the (0001) CoSn-type RhPb surface (sites: 1) was studied in RPA, on RPBE's structures, where its O adsorption energy (RPA) equals 0.58 eV, its RPA adsorption energy of OH equals -0.09 eV and its RPA relative adsorption energy E_ad(O) − E_ad(OH) equals 0.67 eV.